First-principles data

ScInAl2N4 (Aem2, No. 39) by PBEsol => cell volume (32 atoms) 398.9 Å³, volume per atom 12.47 Å³